Calculated properties

crystal, space group, functional, result
Ta₄Pd intermetallic, "P1̄, triclinic", HSE, unit cell volume (Z = 1) 87.30 Å³
silver antimonide Ag₃Sb, "Pmmn, orthorhombic", HISS+SOC, unit cell volume 156.7 Å³; number of formula units Z 2